Ag₂VF₈ (C2/m) / r²SCAN+rVV10 / cell volume per atom 13 A^3/atom
ZrB2 on Ge(111) / r²SCAN with HSE06 band edges (remark: this method failed its lab check) / Schottky barrier to the conduction band 0.60 eV / Schottky barrier to the valence band 0.06 eV